Mg$_2$NiO$_3$ (P-3m1) was studied in LDA, where its magnetic moment equals 2.00 μB/formula unit.